PBE gives tetragonal GdPt<sub>8</sub> [No. 139] an energy of formation of -0.38 eV/atom. PBEsol gives rhombohedral MoNW [No. 160] (lattice fixed to that of TaMoN) a resistivity times mean free path, ρλ (in the basal plane) of 9.446 10⁻¹⁶ Ω m² and a resistivity times mean free path, ρλ (along c) of 13.93 10⁻¹⁶ Ω m².